Calculations on trigonal potassium thallium iridium fluoride KTlIrF6 (P-31c, trigonal) with r²SCAN yield an electrons per atom (filled shells, K 3p) of 6.0, a band centre from the valence band top (filled shells, K 3p) of -12.26 eV, an electrons per atom (filled shells, Tl 6s) of 1.9, a band centre from the valence band top (filled shells, Tl 6s) of -3.13 eV, an electrons per atom (filled shells, Tl 6p) of 0.3 and a band centre from the valence band top (filled shells, Tl 6p) of -4.64 eV.
Calculations on tetragonal actinium aluminum americium oxide AcAl2AmO6 (P42/ncm, tetragonal) with r²SCAN yield an electrons per atom (filled shells, Al 3p) of 0.6, a band centre from the valence band top (filled shells, Al 3p) of -5.56 eV, an electrons per atom (filled shells, Ac 6d) of 1.1, a band centre from the valence band top (filled shells, Ac 6d) of -4.35 eV, an electrons per atom (filled shells, Ac 5f) of 0.5 and a band centre from the valence band top (filled shells, Ac 5f) of -3.97 eV.
With r²SCAN, we obtain for monoclinic B2K2La2O7 (P21/c, monoclinic) an electrons per atom (filled shells, B 2p) of 1.0, a band centre from the valence band top (filled shells, B 2p) of -4.00 eV, an electrons per atom (filled shells, O 2p) of 4.9 and a band centre from the valence band top (filled shells, O 2p) of -2.16 eV.
Calculations on monoclinic As4Ba3In2O16 (P21/c, monoclinic) with r²SCAN yield an electrons per atom (filled shells, As 4s) of 0.5, a band centre from the valence band top (filled shells, As 4s) of -7.76 eV, an electrons per atom (filled shells, As 4p) of 1.2, a band centre from the valence band top (filled shells, As 4p) of -4.14 eV, an electrons per atom (filled shells, O 2p) of 5.0 and a band centre from the valence band top (filled shells, O 2p) of -1.88 eV.
With r²SCAN, we obtain for orthorhombic intermetallic Ba4Zn3In (Pmm2, orthorhombic) an electrons per atom (filled shells, In 5p) of 3.5 and a band centre from the Fermi level (filled shells, In 5p) of -1.33 eV.
With r²SCAN, we obtain for WFe3Al2 (P4/mmm) an electrons per atom (filled shells, W 5d) of 5.0, a band centre from the Fermi level (filled shells, W 5d) of -2.70 eV, an electrons per atom (filled shells, Fe 3d) of 6.9, a band centre from the Fermi level (filled shells, Fe 3d) of -2.27 eV, an electrons per atom (filled shells, Al 3p) of 2.5 and a band centre from the Fermi level (filled shells, Al 3p) of -3.91 eV.
With r²SCAN, we obtain for monoclinic cesium potassium silver fluoride CsKAgF6 (C2, monoclinic) an electrons per atom (filled shells, Cs 5p) of 6.0, a band centre from the valence band top (filled shells, Cs 5p) of -5.36 eV, an electrons per atom (filled shells, K 3p) of 6.0, a band centre from the valence band top (filled shells, K 3p) of -10.48 eV, an electrons per atom (filled shells, Ag 4d) of 8.6 and a band centre from the valence band top (filled shells, Ag 4d) of -4.89 eV.
With r²SCAN, we obtain for tetragonal vanadium manganese boride VMnB4 (I-4m2, tetragonal) an electrons per atom (filled shells, V 3d) of 3.9, a band centre from the Fermi level (filled shells, V 3d) of -3.06 eV, an electrons per atom (filled shells, Mn 3d) of 5.6, a band centre from the Fermi level (filled shells, Mn 3d) of -3.36 eV, an electrons per atom (filled shells, B 2p) of 2.6 and a band centre from the Fermi level (filled shells, B 2p) of -6.06 eV.
Calculations on tetragonal yttrium manganese palladium silicide YMnPdSi2 (I-4m2, tetragonal) with r²SCAN yield an electrons per atom (filled shells, Y 4d) of 2.2, a band centre from the Fermi level (filled shells, Y 4d) of -2.83 eV, an electrons per atom (filled shells, Mn 3d) of 5.6, a band centre from the Fermi level (filled shells, Mn 3d) of -3.11 eV, an electrons per atom (filled shells, Pd 4d) of 9.3 and a band centre from the Fermi level (filled shells, Pd 4d) of -4.16 eV.
Calculations on orthorhombic intermetallic LaPdAu2 (Cmcm, orthorhombic) with r²SCAN yield an electrons per atom (filled shells, La 5d) of 2.1, a band centre from the Fermi level (filled shells, La 5d) of -2.97 eV, an electrons per atom (filled shells, La 4f) of 0.2, a band centre from the Fermi level (filled shells, La 4f) of -2.56 eV, an electrons per atom (filled shells, Pd 4d) of 9.4 and a band centre from the Fermi level (filled shells, Pd 4d) of -2.81 eV.
With r²SCAN+rVV10, we obtain for orthorhombic potassium barium magnesium antimonide K2BaMgSb2 (Pmc21, orthorhombic) an electrons per atom (filled shells, K 3p) of 6.0, a band centre from the valence band top (filled shells, K 3p) of -14.83 eV, an electrons per atom (filled shells, Ba 5p) of 6.0, a band centre from the valence band top (filled shells, Ba 5p) of -13.21 eV, an electrons per atom (filled shells, Sb 5s) of 1.8 and a band centre from the valence band top (filled shells, Sb 5s) of -8.01 eV.
With r²SCAN, we obtain for SrCaGa4 (Immm) an electrons per atom (filled shells, Ga 4s) of 1.1, a band centre from the Fermi level (filled shells, Ga 4s) of -6.57 eV, an electrons per atom (filled shells, Ga 4p) of 2.6 and a band centre from the Fermi level (filled shells, Ga 4p) of -2.23 eV.
Calculations on triclinic C11H9ClN2O4 (P-1, triclinic) with r²SCAN+rVV10 yield an electrons per atom (filled shells, C 2p) of 2.7, a band centre from the valence band top (filled shells, C 2p) of -5.74 eV, an electrons per atom (filled shells, H 1s) of 0.6, a band centre from the valence band top (filled shells, H 1s) of -6.22 eV, an electrons per atom (filled shells, O 2p) of 4.3 and a band centre from the valence band top (filled shells, O 2p) of -4.69 eV.
Calculations on Sr2NiCuGe4 (Amm2) with r²SCAN yield an electrons per atom (filled shells, Ni 3d) of 8.9, a band centre from the Fermi level (filled shells, Ni 3d) of -1.94 eV, an electrons per atom (filled shells, Cu 3d) of 9.7, a band centre from the Fermi level (filled shells, Cu 3d) of -3.38 eV, an electrons per atom (filled shells, Ge 4s) of 1.6 and a band centre from the Fermi level (filled shells, Ge 4s) of -8.50 eV.
Calculations on tetragonal intermetallic Sc2Mg3Ru (P4/mmm, tetragonal) with r²SCAN yield an electrons per atom (filled shells, Sc 3d) of 1.9, a band centre from the Fermi level (filled shells, Sc 3d) of -1.79 eV, an electrons per atom (filled shells, Ru 4d) of 7.5 and a band centre from the Fermi level (filled shells, Ru 4d) of -2.22 eV.
Calculations on BaCu(PO4)Cl (P212121) with r²SCAN+U yield an electrons per atom (filled shells, Ba 5p) of 6.0, a band centre from the valence band top (filled shells, Ba 5p) of -10.40 eV, an electrons per atom (filled shells, Cu 3d) of 9.2, a band centre from the valence band top (filled shells, Cu 3d) of -3.37 eV, an electrons per atom (filled shells, P 3p) of 1.0 and a band centre from the valence band top (filled shells, P 3p) of -5.41 eV.
Calculations on Cs8HBr4Cl3 (R-3m) with r²SCAN+rVV10 yield an electrons per atom (filled shells, Cl 3p) of 5.8 and a band centre from the valence band top (filled shells, Cl 3p) of -2.53 eV.
With r²SCAN+rVV10, we obtain for monoclinic C12H16N2O4Se (C2, monoclinic) an electrons per atom (filled shells, N 2p) of 4.0, a band centre from the valence band top (filled shells, N 2p) of -6.75 eV, an electrons per atom (filled shells, Se 4p) of 1.4 and a band centre from the valence band top (filled shells, Se 4p) of -4.84 eV.
With r²SCAN+rVV10, we obtain for rhombohedral lanthanum zirconium nitride La4ZrN4 (R-3m, rhombohedral) an electrons per atom (filled shells, N 2p) of 3.9 and a band centre from the Fermi level (filled shells, N 2p) of -3.42 eV.
Calculations on K2SrNpO4 (P2/m) with r²SCAN+U yield an electrons per atom (filled shells, K 3p) of 5.9, a band centre from the valence band top (filled shells, K 3p) of -14.07 eV, an electrons per atom (filled shells, Np 6d) of 1.5, a band centre from the valence band top (filled shells, Np 6d) of -3.46 eV, an electrons per atom (filled shells, Np 5f) of 3.8 and a band centre from the valence band top (filled shells, Np 5f) of -1.02 eV.
With r²SCAN+rVV10, we obtain for monoclinic CHKN4O (P21/c, monoclinic) an electrons per atom (filled shells, N 2p) of 3.4, a band centre from the valence band top (filled shells, N 2p) of -4.78 eV, an electrons per atom (filled shells, H 1s) of 0.5 and a band centre from the valence band top (filled shells, H 1s) of -8.93 eV.
Calculations on monoclinic zirconium titanium iridium antimonide ZrTiIr2Sb2 (Pm, monoclinic) with r²SCAN yield an electrons per atom (filled shells, Sb 5s) of 1.5, a band centre from the valence band top (filled shells, Sb 5s) of -10.09 eV, an electrons per atom (filled shells, Sb 5p) of 3.6 and a band centre from the valence band top (filled shells, Sb 5p) of -3.61 eV.
Calculations on Tl2SnClF5 (I4mm) with r²SCAN+rVV10 yield an electrons per atom (filled shells, Sn 5p) of 0.8, a band centre from the valence band top (filled shells, Sn 5p) of -4.30 eV, an electrons per atom (filled shells, Cl 3p) of 5.3, a band centre from the valence band top (filled shells, Cl 3p) of -1.44 eV, an electrons per atom (filled shells, F 2p) of 5.6 and a band centre from the valence band top (filled shells, F 2p) of -2.90 eV.
With r²SCAN, we obtain for KH2PO4 (I-42d) an electrons per atom (filled shells, K 3p) of 6.0, a band centre from the valence band top (filled shells, K 3p) of -10.52 eV, an electrons per atom (filled shells, H 1s) of 0.4, a band centre from the valence band top (filled shells, H 1s) of -7.02 eV, an electrons per atom (filled shells, P 3p) of 1.1 and a band centre from the valence band top (filled shells, P 3p) of -4.68 eV.
With r²SCAN, we obtain for EuIr2Si2 (I4/mmm) an electrons per atom (filled shells, Si 3p) of 2.7 and a band centre from the Fermi level (filled shells, Si 3p) of -4.31 eV.
With r²SCAN, we obtain for orthorhombic intermetallic CaYZn10 (Pmmm, orthorhombic) an electrons per atom (filled shells, Y 4d) of 2.9, a band centre from the Fermi level (filled shells, Y 4d) of -2.11 eV, an electrons per atom (filled shells, Zn 3d) of 10 and a band centre from the Fermi level (filled shells, Zn 3d) of -7.70 eV.
Calculations on tetragonal lanthanum titanium platinum germanide La2TiPt3Ge4 (P-4m2, tetragonal) with r²SCAN yield an electrons per atom (filled shells, Pt 5d) of 8.9, a band centre from the Fermi level (filled shells, Pt 5d) of -3.83 eV, an electrons per atom (filled shells, Ge 4s) of 1.4, a band centre from the Fermi level (filled shells, Ge 4s) of -8.91 eV, an electrons per atom (filled shells, Ge 4p) of 2.9 and a band centre from the Fermi level (filled shells, Ge 4p) of -3.31 eV.
Calculations on orthorhombic barium zinc fluoride BaZnF4 (Cmc21, orthorhombic) with r²SCAN yield an electrons per atom (filled shells, Ba 5p) of 5.9, a band centre from the valence band top (filled shells, Ba 5p) of -9.38 eV, an electrons per atom (filled shells, Zn 3d) of 10, a band centre from the valence band top (filled shells, Zn 3d) of -2.98 eV, an electrons per atom (filled shells, F 2p) of 5.8 and a band centre from the valence band top (filled shells, F 2p) of -2.31 eV.
With r²SCAN, we obtain for tetragonal intermetallic BaSr5Zn4 (P4/mmm, tetragonal) an electrons per atom (filled shells, Ba 5p) of 6.0, a band centre from the Fermi level (filled shells, Ba 5p) of -14.62 eV, an electrons per atom (filled shells, Zn 3d) of 10 and a band centre from the Fermi level (filled shells, Zn 3d) of -7.17 eV.
Calculations on cubic magnesium tin nitride Mg3SnN (Pm-3m, cubic) with r²SCAN yield an electrons per atom (filled shells, Sn 5s) of 1.8, a band centre from the Fermi level (filled shells, Sn 5s) of -7.49 eV, an electrons per atom (filled shells, Sn 5p) of 4.1, a band centre from the Fermi level (filled shells, Sn 5p) of -2.22 eV, an electrons per atom (filled shells, N 2p) of 5.0 and a band centre from the Fermi level (filled shells, N 2p) of -3.17 eV.
Calculations on CsRbSnCl4 (I4mm) with r²SCAN+rVV10 yield an electrons per atom (filled shells, Cs 5p) of 6.0, a band centre from the valence band top (filled shells, Cs 5p) of -8.86 eV, an electrons per atom (filled shells, Rb 4p) of 6.0, a band centre from the valence band top (filled shells, Rb 4p) of -11.48 eV, an electrons per atom (filled shells, Sn 5s) of 1.9 and a band centre from the valence band top (filled shells, Sn 5s) of -5.59 eV.
With r²SCAN, we obtain for hexagonal uranium gold silicide UAuSi (P-6m2, hexagonal) an electrons per atom (filled shells, U 6d) of 2.6, a band centre from the Fermi level (filled shells, U 6d) of -2.96 eV, an electrons per atom (filled shells, U 5f) of 3.0, a band centre from the Fermi level (filled shells, U 5f) of -0.65 eV, an electrons per atom (filled shells, Au 5d) of 9.4 and a band centre from the Fermi level (filled shells, Au 5d) of -5.77 eV.